Computed values

| formula | space group | method | result |
|---|---|---|---|
| NpTlKCl$_6$ | P$\bar{3}$1c | r²SCAN+rVV10 | site moments (Np) 2.86 μB |
| Zn$_9$Zr$_2$La | R$\bar{3}$m | r²SCAN | site moments (La) 0.08 μB; site moments (Zr) 0.60 μB |